Tl3Er2SbS6 (C2/m, monoclinic) was studied in r²SCAN+rVV10, where its E_f equals -1.29 eV per atom. Within r²SCAN+rVV10, TiPtGe2 (Pmc21, orthorhombic) (remark: doubtful: it includes the strain energy of another functional's geometry) is found to have an E_f of -0.48 eV per atom.